hybrid DFT (HSE06) run on CoPa2MoO8 [I-4] finished: max abs(m) in Co atomic spheres = 2.61 Bohr magnetons, max abs(m) in Mo atomic spheres = 1.06 Bohr magnetons